Computed values

1. Cr₂S₃ (P2₁/m): DFT-r2SCAN energy above hull (E_hull) 13 meV per atom, cohesive energy 4.20 eV atom⁻¹, theoretical density 3.79 g/cm^3 [experimental value: Cr2S3 (phase not stated): cohesive energy = 4.05 eV per atom (heats of formation), density = 3.8 g/cm³]
2. Zr₁₃Ru₂ (P1̄): DFT-r2SCAN (ρλ)_max (worst transport axis) 32.3 ×10⁻¹⁶ Ω m²
3. W₂VC₂Si (Cm): SevenNet-l3i5 (machine-learned potential) (remark: without LO-TO splitting) top zone-centre optical mode 614 cm-1
4. FeAs₄ (C2/m), (010) surface plane, t_film = 11.2 Å: DFT-PBEsol net magnetic moment μ 0.14 μB per atom